{"formula": "AlNaRb2H6", "sg": "Fm-3m", "xc": "SevenNet-0 (machine-learned potential)", "unit cell volume [Å³]": 592.3, "number of formula units Z": 4, "volume per atom [Å³]": 14.81}
{"formula": "Fe2RuV", "sg": "P4/mmm", "xc": "PET-OMat-S (machine-learned potential)", "unit cell volume (4 atoms) [Å³]": 48.97, "volume per atom [Å³]": 12.24}
{"formula": "Sc2GaN3", "sg": "Immm", "xc": "PBE", "unit cell volume [Å³]": 132.3, "number of atoms in the cell": 12}
{"formula": "Ta5Ti3", "sg": "Im-3m", "xc": "optB86b-vdW", "unit cell volume [Å³]": 277.7, "number of formula units Z": 2}
{"formula": "MgLiNa2B6C6", "sg": "Cm", "xc": "r2SCAN", "unit cell volume (Z = 2) [Å³]": 309.8}
{"formula": "Fe5VS8", "sg": "Pm", "xc": "PBEsol", "unit cell volume (Z = 1) [Å³]": 206.4}
{"formula": "La2H2Se", "sg": "P-3m1", "xc": "r2SCAN", "unit cell volume (Z = 1) [Å³]": 102.7, "volume per atom [Å³]": 20.54}
{"formula": "Pb5Se6", "sg": "C2/m", "xc": "r2SCAN+rVV10", "unit cell volume [Å³]": 645.5, "number of formula units Z": 2}